Calculated properties

C5H3ClN2O2 in P1 was studied in r²SCAN+D3(BJ), where its volume of the unit cell (Z = 1) equals 146.1 Å³ and its volume per atom equals 11.24 Å³.